Computed values

Within r²SCAN+rVV10 shifted to the HSE06 gap, monoclinic ClCsPaSe2 (P21/m) is found to have a calculated onset above band gap of 0.07 eV, an onset of direct absorption at 10 per μm of 4.51 eV, a direct absorption at 589 nm of 0.00 per μm and an efficiency of an ideal solar cell 0.5 μm thick by direct absorption of 11.6 %.

orthorhombic Ce3CrN6 (Cmc21) was studied in r²SCAN shifted to the HSE06 gap, where its calculated onset above band gap equals 0.06 eV, its onset of direct absorption at 10 per μm equals 2.56 eV, its direct absorption at 589 nm equals 0.00 per μm and its efficiency of an ideal solar cell 0.5 μm thick by direct absorption equals 13.9 %.

tetragonal ClCuLaNb2O7 (P4/mmm) was studied in r²SCAN shifted to the HSE06 gap, where its calculated onset above band gap equals 0.07 eV, its onset of direct absorption at 10 per μm equals 2.83 eV, its direct absorption at 589 nm equals 0.00 per μm and its efficiency of an ideal solar cell 0.5 μm thick by direct absorption equals 10.3 %.

Within r²SCAN+rVV10 shifted to the HSE06 gap, monoclinic Cl8HgLi2Pu (P2/m) is found to have a calculated onset above band gap of 0.07 eV, an onset of direct absorption at 10 per μm of 3.58 eV, a direct absorption at 589 nm of 0.00 per μm and an efficiency of an ideal solar cell 0.5 μm thick by direct absorption of 13.7 %.

monoclinic Ca2MgN2 (P21/c) was studied in r²SCAN shifted to the HSE06 gap, where its calculated onset above band gap equals 0.27 eV, its onset of direct absorption at 10 per μm equals 3.50 eV, its direct absorption at 589 nm equals 0.00 per μm and its efficiency of an ideal solar cell 0.5 μm thick by direct absorption equals 10.1 %.

triclinic Cl18K2Zr7 (P-1) was studied in r²SCAN+rVV10 shifted to the HSE06 gap, where its calculated onset above band gap equals 0.03 eV, its onset of direct absorption at 10 per μm equals 1.21 eV, its direct absorption at 589 nm equals 0.00 per μm and its efficiency of an ideal solar cell 0.5 μm thick by direct absorption equals 26.1 %.

monoclinic Br8Ga2U (C2/m) was studied in r²SCAN+rVV10 shifted to the HSE06 gap, where its calculated onset above band gap equals 0.65 eV, its onset of direct absorption at 10 per μm equals 4.04 eV, its direct absorption at 589 nm equals 0.00 per μm and its efficiency of an ideal solar cell 0.5 μm thick by direct absorption equals 3.7 %.

tetragonal Cu6NbTe8V (P-42m) was studied in r²SCAN+rVV10 shifted to the HSE06 gap, where its calculated onset above band gap equals 0.33 eV, its onset of direct absorption at 10 per μm equals 1.90 eV, its direct absorption at 589 nm equals 28 per μm and its efficiency of an ideal solar cell 0.5 μm thick by direct absorption equals 23.0 %.

Within r²SCAN shifted to the HSE06 gap, tetragonal BrCa8P5 (I-4) is found to have a calculated onset above band gap of 0.15 eV, an onset of direct absorption at 10 per μm of 2.81 eV, a direct absorption at 589 nm of 0.00 per μm and an efficiency of an ideal solar cell 0.5 μm thick by direct absorption of 10.8 %.

monoclinic LiS6Te2Tl3 (C2/m) was studied in r²SCAN shifted to the HSE06 gap+SOC, where its calculated onset above band gap equals 0.41 eV, its onset of direct absorption at 10 per μm equals 1.34 eV, its direct absorption at 589 nm equals 41 per μm and its efficiency of an ideal solar cell 0.5 μm thick by direct absorption equals 11.1 %.

Within r²SCAN+rVV10 shifted to the HSE06 gap, rhombohedral As2CsCu3K2 (R-3m) is found to have a calculated onset above band gap of 0.11 eV, an onset of direct absorption at 10 per μm of 2.48 eV, a direct absorption at 589 nm of 3.0 per μm and an efficiency of an ideal solar cell 0.5 μm thick by direct absorption of 22.0 %.

orthorhombic Co2MnO6 (Cmce) was studied in r²SCAN+U+rVV10 shifted to the HSE06 gap, where its calculated onset above band gap equals 0.24 eV, its onset of direct absorption at 10 per μm equals 2.91 eV, its direct absorption at 589 nm equals 0.00 per μm and its efficiency of an ideal solar cell 0.5 μm thick by direct absorption equals 10.7 %.